Calculated properties

Within r2SCAN meta-GGA, MgScRhO4 (space group Imma) (at 600 K) is found to have a median free path (heat carriers) of 67 nm, a median speed (heat carriers) of 3.5 km/s and a median lifetime (heat carriers) of 16 ps.
HgBeTe2 (space group Pna21) (at 300 K) was studied in r2SCAN+rVV10, where its median free path (heat carriers) equals 130 nm, its median speed (heat carriers) equals 1.6 km/s and its median lifetime (heat carriers) equals 63 ps.